| Compound | Symmetry | Functional | Absorption of a small sphere in water (400 to 700 nm) [μm²/μm³] | Absorption of a small sphere in water (700 to 1350 nm) [μm²/μm³] |
|---|---|---|---|---|
| Mn<sub>3</sub>RuTa<sub>4</sub> | Pmmm | DFT (r2SCAN) | 6.9 | 3.0 |